crystal; space group; method; remark; result
Y2PdSn2; C2/m; r²SCAN; -; total magnetic moment per formula unit 0.5 μB
Co6Pd; C2/m, #12; r2SCAN+rVV10; another spin order may be lower; net magnetic moment 11.38 μB per formula unit
Co2NiIrAl4; R-3m, #166; r²SCAN; -; total spin moment per formula unit 0.00 μB
Ba2Au2CoO2Se2; I4/mmm, #139; r²SCAN; another spin order may be lower; magnetic moment 2.93 μB per formula unit
UFe4C4; I4/m, #87; LDA; another spin order may be lower; total spin moment per formula unit 2.82 μB
RbNaTiO3; C2/c; HSE; -; magnetic moment 0.00 μB per formula unit
Mg3Pd3Zn2; R3m, #160; r²SCAN; -; magnetic moment per formula unit 0.00 μB
cubic perovskite RbMnF3; -; LAK; -; total magnetic moment per formula unit 0.00 μB
NbCo2; P63/mmc, #194; GGA-PBEsol; -; M_tot per f.u. 0.78 Bohr magnetons
Th2FeB10; Pbam, #55; r²SCAN; -; net moment 0.00 μB/formula unit
LiBa2AlO4; Cmc21; GGA-PBE; -; magnetic moment 0.00 μB/formula unit
LiYAl6; Fm-3m, #225; r²SCAN; -; magnetic moment 0.00 μB per formula unit